Calculated properties

| compound | symmetry | method | result |
|---|---|---|---|
| Ba4SrFe5O15 | P4/mmm, No. 123 | HSE | largest magnitude of the magnetisation integrated over one Fe-centred atomic sphere 3.69 μB |
| CrAm2SbO7 | Imma, No. 74 | HSE | largest magnitude of the magnetisation integrated over one Am-centred atomic sphere 5.36 μB; largest magnitude of the magnetisation integrated over one Cr-centred atomic sphere 2.52 μB |
| Rb2PbMnCl6 | Fm-3m, No. 225 | HSE | largest magnitude of the magnetisation integrated over one Mn-centred atomic sphere 4.45 μB |
| AlIr2O6 | P321, No. 150 | HSE | largest magnitude of the magnetisation integrated over one Ir-centred atomic sphere 0.61 μB; largest magnitude of the magnetisation integrated over one O-centred atomic sphere 0.19 μB |
| PbAc2CoO6 | P21/c | HSE | largest magnitude of the magnetisation integrated over one Co-centred atomic sphere 2.62 μB |
| RbSrFe2Br8 | P1 | HSE | largest magnitude of the magnetisation integrated over one Fe-centred atomic sphere 3.92 μB; largest magnitude of the magnetisation integrated over one Br-centred atomic sphere 0.16 μB |
| Tl2U3SbO12 | C2/m, No. 12 | HSE | largest magnitude of the magnetisation integrated over one U-centred atomic sphere 0.87 μB |
| Pb2IrF8 | C2/m, No. 12 | HSE | largest magnitude of the magnetisation integrated over one Ir-centred atomic sphere 0.53 μB |
| NH4FeMo2O8 | Pnma, No. 62 | HSE | largest magnitude of the magnetisation integrated over one Fe-centred atomic sphere 4.07 μB |
| In2VF4 | I4/mmm, No. 139 | HSE | largest magnitude of the magnetisation integrated over one V-centred atomic sphere 2.25 μB |
| RbCu3F6 | C2 | HSE | largest magnitude of the magnetisation integrated over one Cu-centred atomic sphere 0.60 μB |
| UMoO4 | Cmmm, No. 65 | HSE | largest magnitude of the magnetisation integrated over one Mo-centred atomic sphere 1.71 μB; largest magnitude of the magnetisation integrated over one U-centred atomic sphere 0.98 μB |
| EuMn2O3 | P-3m1 | HSE | largest magnitude of the magnetisation integrated over one Eu-centred atomic sphere 6.69 μB; largest magnitude of the magnetisation integrated over one Mn-centred atomic sphere 4.30 μB; largest magnitude of the magnetisation integrated over one O-centred atomic sphere 0.13 μB |
| Y2NiCoO6 | P21/c, No. 14 | HSE | largest magnitude of the magnetisation integrated over one Ni-centred atomic sphere 1.61 μB; largest magnitude of the magnetisation integrated over one Co-centred atomic sphere 1.24 μB |
| CaCrF5 | Immm, No. 71 | HSE | largest magnitude of the magnetisation integrated over one Cr-centred atomic sphere 2.40 μB |
| C11H14CuN4O7 | P-1, No. 2 | HSE | largest magnitude of the magnetisation integrated over one Cu-centred atomic sphere 0.72 μB |